Computed values

r²SCAN predicts that orthorhombic indium oxybromide in #59 has a unit cell volume (Z = 2) of 133.1 Å³ and a volume per atom of 22.18 Å³.

MACE-MPA-0 (machine-learned potential) gives rhombohedral Cr4ZrN5 in #166 a unit cell volume (hexagonal axes, 30 atoms) of 283.6 Å³.

r²SCAN predicts that tetragonal Ta5HfSi4 in #83 has a unit cell volume of 159.3 Å³ and a number of atoms in the cell of 10.

PBEsol predicts that cubic potassium hydride in #225 has a unit cell volume (8 atoms) of 173.4 Å³ and a volume per atom of 21.68 Å³.

PBE gives alpha-Ti in P63/mmc a unit-cell volume (2 atoms) of 34.59 Å³.

r2SCAN+rVV10 predicts that Sb2TeBr in R-3m has a unit cell volume (hexagonal axes) of 810.5 Å³, a number of formula units Z of 6 and a volume per atom of 33.77 Å³.

MACE-MPA-0 (machine-learned potential) predicts that monoclinic ordered Y2S0.5Te2.5 in #12 has a conventional cell volume of 670.7 Å³, a number of atoms in the cell of 20 and a volume per atom of 33.53 Å³.

r²SCAN gives rhombohedral AlGa2B2N5 in #160 a volume of the conventional unit cell (hexagonal axes, 30 atoms) of 269.5 Å³.

PET-OMat-S (machine-learned potential) predicts that hexagonal Pd6SiGe2 in #174 has a volume of the unit cell (Z = 1) of 136.4 Å³.

r²SCAN gives tetragonal ordered PtSe0.5S0.5 in #115 a unit-cell volume of 80.44 Å³ and a number of atoms in the cell of 4.

r²SCAN gives tetragonal InLa2O2 in #139 a volume of the unit cell of 237.8 Å³ and a number of formula units Z of 2.

r²SCAN predicts that rhombohedral Zn3AuNb2 in #166 has a conventional cell volume (hexagonal axes, Z = 3) of 279.5 Å³.

r²SCAN predicts that rhombohedral In4Al3As2Bi5 in #160 has a volume of the conventional unit cell (hexagonal axes) of 1379 Å³ and a number of formula units Z of 3.

PET-OMAD-S (machine-learned potential) predicts that hexagonal Pd2Ge in #194 has a conventional cell volume (Z = 2) of 87.47 Å³.

r²SCAN predicts that orthorhombic Ga2Sc5Te2 in #64 has a volume of the unit cell (36 atoms) of 799.6 Å³ and a volume per atom of 22.21 Å³.

MACE-MPA-0 (machine-learned potential) gives tetragonal Ni8CoFe2Mn in #123 a unit cell volume of 134.9 Å³ and a number of atoms in the cell of 12.

r²SCAN predicts that monoclinic GaNaSi2O6 in #15 has a unit cell volume (Z = 4) of 418.0 Å³.

PBE gives hexagonal Fe5PrGe in #194 a unit cell volume of 411.9 Å³ and a number of atoms in the cell of 28.

r²SCAN gives inverse spinel magnesium orthotitanate in #74 a conventional cell volume (28 atoms) of 299.2 Å³.

PBEsol gives tetragonal PdHf4 in #139 a unit cell volume of 198.5 Å³ and a number of formula units Z of 2.

PBEsol gives trigonal WTaN2 in #164 a volume of the conventional unit cell (Z = 3) of 123.4 Å³.

PET-MAD-S 1.6 (machine-learned potential) gives tetragonal CuRu4Ti5 in #83 a volume of the conventional unit cell (Z = 1) of 145.4 Å³ and a volume per atom of 14.54 Å³.

r2SCAN+U gives monoclinic V2La5O12 in #5 a cell volume V of 572.7 Å³ and a number of atoms in the cell of 38.

r2SCAN+rVV10 predicts that orthorhombic zinc dichloride in #72 has a volume of the unit cell (12 atoms) of 302.0 Å³.